According to r²SCAN+rVV10, monoclinic SrGa2Bi (space group #11) has a unscreened plasma energy of free electrons of 4.01 eV, a least unscreened plasma energy over polarisations of 3.19 eV, a lowest plasmon of 12.53 eV, a sunlight absorbed by an opaque piece of 41 %, a daylight through a 10 nm film of 22 % and a width of hyperbolic range of 0.00 eV. At the r2SCAN meta-GGA level, HfCu2Ag (space group Fm-3m) shows a unscreened plasma energy of free electrons of 5.16 eV, a lowest plasmon of 13.01 eV, a plasmonic quality −ε1/ε2 at 633 nm of 0.87, a sunlight absorbed by an opaque piece of 39 %, a daylight through a 10 nm film of 51 % and a mean interband ε2 from 800 to 2500 nm of 31. According to r2SCAN meta-GGA, Y2NS (space group P63/mmc) has a unscreened plasma energy of free electrons of 3.89 eV, a least unscreened plasma energy over polarisations of 1.98 eV, a lowest plasmon of 14.51 eV, a sunlight absorbed by an opaque piece of 60 % and a width of hyperbolic range of 0.53 eV. At the r2SCAN meta-GGA level, Sc3MgC (space group Pm-3m) shows a unscreened plasma energy of free electrons of 2.06 eV, a lowest plasmon of 7.47 eV, a sunlight absorbed by an opaque piece of 54 %, a daylight through a 10 nm film of 23 % and a mean interband ε2 from 800 to 2500 nm of 14. According to r2SCAN meta-GGA, orthorhombic WRuIr2 (space group #63) has a unscreened plasma energy of free electrons of 4.87 eV, a least unscreened plasma energy over polarisations of 4.60 eV, a sunlight absorbed by an opaque piece of 39 %, a daylight through a 10 nm film of 10 %, a width of hyperbolic range of 0.00 eV and a mean interband ε2 from 800 to 2500 nm of 34. According to r2SCAN meta-GGA, PdAu2Bi (space group F-43m) has a unscreened plasma energy of free electrons of 5.95 eV, a lowest plasmon of 11.00 eV, a plasmonic quality −ε1/ε2 at 633 nm of 0.01, a sunlight absorbed by an opaque piece of 36 %, a daylight through a 10 nm film of 16 % and a mean interband ε2 from 800 to 2500 nm of 30. At the r2SCAN meta-GGA level, Sc6Ag5Sn (space group Immm) shows a unscreened plasma energy of free electrons of 3.63 eV, a least unscreened plasma energy over polarisations of 2.99 eV, a lowest plasmon of 11.38 eV, a plasmonic quality −ε1/ε2 at 633 nm of 0.06, a sunlight absorbed by an opaque piece of 47 % and a daylight through a 10 nm film of 42 %. At the r2SCAN meta-GGA level, tetragonal KNb4O5F (space group #123) shows a unscreened plasma energy of free electrons of 2.58 eV, a least unscreened plasma energy over polarisations of 0.91 eV, a lowest plasmon of 2.66 eV, a width of clear window above plasmon of 0.00 eV, a sunlight absorbed by an opaque piece of 62 % and a daylight through a 10 nm film of 34 %.